Calculated properties

## Na4Li4HfTiO8 (space group P-1)
SevenNet-l3i5 (machine-learned potential) results
conventional cell volume: 212.9 Å³
number of atoms in the cell: 18

## HfSnO4 (space group P-4m2)
PBE results
conventional cell volume (Z = 1): 70.66 Å³

## PbGe2 (space group P3m1)
PBEsol results
conventional cell volume: 333.7 Å³
number of formula units Z: 4
volume per atom: 27.81 Å³

## Zr7B10N2 (space group P-6m2)
r2SCAN results
conventional cell volume: 202.9 Å³
number of atoms in the cell: 19

## ordered Si1.5Ge0.5C (space group Cm)
PBEsol results
conventional cell volume: 159.4 Å³
number of atoms in the cell: 12

## CuCoSnS4 (space group Imma)
PET-OMat-S (machine-learned potential) results
conventional cell volume (Z = 4): 507.9 Å³

## cesium peroxide (space group P6_3/mmc)
MACE-MPA-0 (machine-learned potential) results
conventional cell volume: 224.6 Å³
number of atoms in the cell: 8

## Pb5Si2C (space group Cmm2)
PBEsol results
conventional cell volume (Z = 2): 414.9 Å³

## Cs2AgAuBr6 (space group I4/mmm)
r2SCAN+rVV10 results
conventional cell volume (20 atoms): 656.8 Å³

## La4In5Ge2 (space group P2/m)
r2SCAN results
conventional cell volume: 314.4 Å³
number of formula units Z: 1

## MgV4Co5 (space group P4/mmm)
PBEsol results
conventional cell volume (Z = 1): 120.5 Å³
volume per atom: 12.05 Å³

## SbBiSeTe2 (space group R3m)
LDA results
conventional cell volume (hexagonal axes): 455.1 Å³
number of formula units Z: 3
volume per atom: 30.34 Å³

## CdHgZn5S7 (space group R3m)
PBEsol results
conventional cell volume (hexagonal axes, Z = 3): 871.6 Å³

## ZrRuS (space group F-43m)
PBEsol results
conventional cell volume (Z = 4): 204.8 Å³

## B6O (space group R-3m)
PBEsol results
conventional cell volume (hexagonal axes, Z = 6): 305.7 Å³

## NaMg4Ta9Zn2B24 (space group P6/mmm)
r2SCAN results
conventional cell volume (Z = 1): 469.2 Å³

## zirconium nitride (space group P6_3/mmc)
PBE results
conventional cell volume (4 atoms): 48.49 Å³

## CsTbCdSe3 (space group Cmcm)
MS2 results
conventional cell volume: 761.0 Å³
number of atoms in the cell: 24

## BaMn2NP (space group Cmcm)
r2SCAN results
remark: not the ground state; doubtful: it relaxed to a cell whose proportions differ from the given one's by over 8%
conventional cell volume (Z = 4): 380.9 Å³

## Pd5Hg2In (space group I4/mmm)
r2SCAN results
conventional cell volume: 267.7 Å³
number of formula units Z: 2

## Hf3TeS2H3Br3 (space group Cm)
optB88-vdW results
conventional cell volume (24 atoms): 466.5 Å³
volume per atom: 19.44 Å³

## SrPdGeO5 (space group C2/c)
r2SCAN results
conventional cell volume (32 atoms): 408.6 Å³

## YInI4 (space group C2/m)
LDA results
conventional cell volume: 471.1 Å³
number of atoms in the cell: 12

## SrAs (space group P-62m)
LDA results
conventional cell volume (Z = 6): 346.4 Å³
volume per atom: 28.87 Å³

## PbSn (space group R-3m)
PBE results
conventional cell volume (hexagonal axes, Z = 3): 179.9 Å³
volume per atom: 29.98 Å³

## VTe4 (space group P4/mcc)
optPBE-vdW results
conventional cell volume (10 atoms): 293.5 Å³

## KRuO3 (space group Pm-3m)
r2SCAN results
conventional cell volume (5 atoms): 58.45 Å³
volume per atom: 11.69 Å³

## NbBe3 (space group P6_3/mmc)
r2SCAN results
conventional cell volume (Z = 2): 84.80 Å³

## ordered SiTe0.875Se0.125 (space group R3m)
r2SCAN+rVV10 results
conventional cell volume (hexagonal axes, 48 atoms): 1174 Å³

## MnTa15O41 (space group C2)
r2SCAN results
conventional cell volume: 1580 Å³
number of formula units Z: 2
volume per atom: 13.86 Å³

## AgSn2 (space group P6_3/mmc)
MACE-MPA-0 (machine-learned potential) results
conventional cell volume (6 atoms): 148.5 Å³
volume per atom: 24.76 Å³

## columbite manganese niobate
r2SCAN+U results
conventional cell volume: 424.8 Å³
number of atoms in the cell: 36